First-principles data

## hexagonal Hf₄ZnC₂P [P6̄m2]
r²SCAN results
zz component of the Zn electric-field-gradient tensor in its principal axis system: -12.2 ×10²¹ V/m²
electric field gradient asymmetry η at the zinc nucleus: 0.00
size of the Zn NMR quadrupolar coupling CQ: 35.9 MHz
highest Zn NQR frequency: 10.8 MHz
zz component of the C electric-field-gradient tensor in its principal axis system: 0.18 ×10²¹ V/m²
electric field gradient asymmetry η at the carbon nucleus: 0.00

## (010) monoclinic CdZn₂Se₃ surface [Cc], CdZnSe termination above Se
r2SCAN+rVV10 results
change in distance of the outermost Cd atoms from the slab midplane on relaxation: -0.47 Å
change in distance of the outermost Zn atoms from the slab midplane on relaxation: -0.53 Å
change in distance of the outermost Se atoms from the slab midplane on relaxation: 0.15 Å

## tetragonal Rb₂HgPdCl₆ [I4/mmm]
r2SCAN+rVV10 results
mean atoms-in-molecules (AIM) basin volume for Rb: 30.0 Å^3
mean atoms-in-molecules (AIM) basin volume for Hg: 20.2 Å^3
mean atoms-in-molecules (AIM) basin volume for Pd: 15.7 Å^3
mean atoms-in-molecules (AIM) basin volume for Cl: 30.4 Å^3

## tetragonal VW₂ [I4/mmm]
optB88-vdW results
mean atomic volume: 15 A^3/atom

## dittmarite-type NH₄CoPO₄·H₂O
r2SCAN+U+rVV10 results
mean atomic spin moment of cobalt including its induced spin density: 3 Bohr magnetons

## tetragonal NiGaSi [P4/nmm]
r²SCAN results
unscreened Drude plasma energy: 7.23 eV
minimum unscreened plasma energy over polarizations: 6.68 eV
first (lowest) plasmon energy: 17.52 eV
quasi-static Q_LSPR (−ε1/ε2) at 633 nm: 0.05
total solar absorptance of an opaque surface: 34 %
visible light transmittance of a 10 nm film: 40 %

## trigonal AgCuAlF₆ [P3̄1c]
r2SCAN shifted to the HSE06 gap results
direct-transition absorption onset at α = 1 × 10⁴ cm⁻¹: 3.30 eV
calculated energy difference ΔE (absorption onset minus band gap): 0.05 eV
direct-transition absorption onset at α = 10 × 10⁴ cm⁻¹: 3.44 eV
linear absorption coefficient (direct transitions, 589 nm): 0.00 per μm
η_max of an ideal 0.5 μm thick solar cell (direct transitions only): 2.1 %

## orthorhombic Sc₃Zr [Imm2]
r²SCAN results
imaginary part of the interband dielectric function at 0.5 eV: 58
imaginary part of the interband dielectric function at 0.75 eV: 35
imaginary part of the interband dielectric function at 1 eV: 28
imaginary part of the interband dielectric function at 1.25 eV: 23
imaginary part of the interband dielectric function at 1.5 eV: 21
imaginary part of the interband dielectric function at 2 eV: 24

## Mg2STe [I-42d]
r²SCAN results
mean atomic volume: 28 A^3/atom

## graphite (C) [P6₃/mmc], shear strain of +3.6% between the [112̄0] and [0001] directions
BEEF-vdW results
remark: doubtful: it relaxed to a cell whose proportions differ from the given one's by over 8%
frequency of the lowest Γ-point optical mode (negative values denote imaginary frequencies): 26.61 cm^-1

## Ba2AgCuS2F2 [P-4m2], electrons
HSE06+SOC results
Seebeck coefficient at 600 K and a carrier concentration of 1e+18 cm⁻³: -462 uV/K
Seebeck coefficient at 600 K and a carrier concentration of 1e+19 cm⁻³: -268 uV/K
Seebeck coefficient at 600 K and a carrier concentration of 1e+20 cm⁻³: -104 uV/K

## monoclinic CdZn₃S₂Se₂ [Pm]
GGA-PBEsol results
static k value: 10

## triclinic C₃₈H₃₀N₂O₂ [P1̄]
r2SCAN+rVV10 results
n-type DOS effective mass: 8.0 m_0
effective density of states for electrons at T = 300 K: 5.7e+20 cm^-3
CB1–CB2 separation: 1.93 eV
mh: 9.0 m_0
hole density-of-states effective mass: 8.0 m_0
effective density of states for holes at T = 300 K: 5.6e+20 cm^-3

## (100) sillenite Bi₁₂TiO₂₀ surface, 2 O termination above 4 Bi, from the bulk band edges
HSE results
valence band maximum below the vacuum level: 6.1 eV

## CuZnSb2 [P-3m1]
r²SCAN results
imaginary part of the interband dielectric function at 3 eV: 12
imaginary part of the interband dielectric function at 5 eV: 5.8

## CuCoGaO4 [Imma]
r2SCAN+U results
zz component of the Cu electric-field-gradient tensor in its principal axis system: -1.69 ×10²¹ V/m²
electric field gradient asymmetry η at the copper nucleus: 0.20
size of the Cu NMR quadrupolar coupling CQ: 8.97 MHz
highest Cu NQR frequency: 4.51 MHz
zz component of the Co electric-field-gradient tensor in its principal axis system: -3.31 ×10²¹ V/m²
electric field gradient asymmetry η at the cobalt nucleus: 0.01

## AuIn2 [Fm-3m]
GGA-PBEsol results
frequency of the lowest Γ-point optical mode (negative values denote imaginary frequencies): 117.9 cm^-1
electron-phonon mass enhancement parameter λ: 0.389
electron mean free path λ (300 K): 15.62 nm

## K3DyY2O6 [C2/m]
r²SCAN results
remark: 4f levels left out
energy above hull (E_hull): 0.0 meV/atom
mass density: 4.79 g cm⁻³

## cubic YbCu₄Cd [F4̄3m]
r²SCAN results
mean atoms-in-molecules (AIM) basin volume for Yb: 14.7 Å^3
mean atoms-in-molecules (AIM) basin volume for Cu: 14.2 Å^3
mean atoms-in-molecules (AIM) basin volume for Cd: 19.0 Å^3

## inverse Heusler Fe₂CoGe
MACE-MPA-0 (machine-learned potential) results
remark: without LO-TO splitting
highest-frequency Γ mode without LO–TO splitting: 239 cm^-1

## monoclinic Ba₂Mg₃F₁₀ [C2/m]
r²SCAN results
first moment of the normalized barium partial phonon density of states: 100 cm^-1
first moment of the normalized magnesium partial phonon density of states: 358 cm^-1
first moment of the normalized fluorine partial phonon density of states: 278 cm^-1

## CuP2Se [Pbca], F on Se's site
r2SCAN+rVV10 with HSE06 band edges results
(-1/+1) defect level above the top of the valence band: 0.46 eV
(-1/+1) defect level below the bottom of the conduction band: 1.00 eV

## tetragonal LaRh₂Si₂ [I4/mmm]
r²SCAN results
one-dimensional r.m.s. amplitude of vibration of lanthanum atoms at 298 K: 0.072 Å
one-dimensional r.m.s. amplitude of vibration of rhodium atoms at 298 K: 0.063 Å
one-dimensional r.m.s. amplitude of vibration of silicon atoms at 298 K: 0.074 Å

## HgCdSe2 [Pmn21]
r2SCAN+SOC results
remark: The undoped crystal's own electrons and holes change the coefficient by 10 μV/K or more up to 10¹⁸ per cm³ at 300 K, up to 10¹⁹ at 600 K and up to 10²⁰ at 900 K, and the second set's often at heavier doping and lower temperature too. Those values, of which some even have their sign reversed, hang on the gap, and on giving electrons and holes the same relaxation time. r2SCAN usually makes a gap too narrow. HSE06 gives these bands a gap of 0.56 eV
undoped Seebeck coefficient at 300 K in the density-of-states scattering model: -148 uV/K
undoped Seebeck coefficient at 600 K in the density-of-states scattering model: -73 uV/K
undoped Seebeck coefficient at 900 K in the density-of-states scattering model: -55 uV/K

## rhombohedral Co₂MnFe₃(PO₄)₆ [R3]
HSE results
calculated Eg^dir: 1.64 eV

## Pb2Bi2Se5 [P-3m1]
r2SCAN+SOC results
remark: The undoped crystal's own electrons and holes change the coefficient by 10 μV/K or more up to 10¹⁸ per cm³ at 300 K, up to 10¹⁹ at 600 K and up to 10²⁰ at 900 K, and the second set's often at heavier doping and lower temperature too. Those values hang on the gap, and on giving electrons and holes the same relaxation time. r2SCAN usually makes a gap too narrow. HSE06 gives these bands a gap of 0.30 eV
electrical conductivity per relaxation time σ/τ of the undoped material at 300 K: 0.023 ×10¹⁸ per Ω m s
electrical conductivity per relaxation time σ/τ of the undoped material at 600 K: 0.43 ×10¹⁸ per Ω m s
electrical conductivity per relaxation time σ/τ of the undoped material at 900 K: 1.6 ×10¹⁸ per Ω m s

## hexagonal YIrP [P6̄m2]
GGA-PBEsol results
ΔHf: -1.2 eV/atom

## hexagonal Cs₃AsO₄ [P6₃]
SevenNet-0 (machine-learned potential) results
Hill shear modulus: 3.84 GPa
Hill Young's modulus EH: 10.26 GPa
elastic tensor component C11: 12.35 GPa
elastic tensor component C12: 8.40 GPa
elastic tensor component C13: 8.43 GPa
elastic tensor component C33: 20.09 GPa

## GdDyCCl2 [P3m1]
r2SCAN+rVV10 results
ab-plane effective electron mass: 0.31 m_0
electron effective mass along c: 1.9 m_0

## PtNi5Al6 [Cmmm]
LDA results
average DOS within approximately ±0.4 eV of the Fermi level: 0.423 states/eV per atom

## tetragonal SnCl₂F [I4/mmm], at 4 gigapascals
MVS results
remark: doubtful
hole conductivity effective mass (directional harmonic mean): 0.483 m_0

## trigonal SrCaAu₂Ge₂ [P3̄m1]
r²SCAN results
μ0M: 0.078 T
electron spin polarisation at εF: -24 %